DFT results

Q: What does r2SCAN+U give for NiO<sub>3</sub>V [P-1]?
A: The highest lattice vibrational frequency is 805 cm⁻¹, the maximum ω<sub>LO</sub>(Γ) is 805 cm⁻¹, the arithmetic mean of the phonon frequencies is 381 cm⁻¹, the Debye temperature θ<sub>D</sub> from the average phonon frequency is 731 K, the width of the widest forbidden frequency range between phonon bands is 0 cm⁻¹ and the ZPVE is 70.9 meV atom⁻¹.

Q: What does r2SCAN give for the (101) surface plane of cerium ruthenium boride (CeRuB₂) [Pnma] (top layer Ru, then 2 Ce)?
A: The average surface stress (f<sub>xx</sub> + f<sub>yy</sub>)/2 (positive in tension) is 2.6 N/m.

Task: estimate the r2SCAN result for Er<sub>2</sub>Ni<sub>12</sub>P<sub>7</sub> [P-6].
Answer: Er 5d orbital occupancy per atom 2.5, Ni 3d orbital occupancy per atom 8.8, occupied Ni 3d band center relative to the Fermi level -2.50 eV, P 3p orbital occupancy per atom 3.8 and occupied P 3p band center relative to the Fermi level -5.45 eV

Task: estimate the r2SCAN result for AmF<sub>7</sub>Fr<sub>2</sub> [C2/c].
Answer: calculated direct band gap 1.19 eV and calculated E<sub>g</sub>^SOC 1.04 eV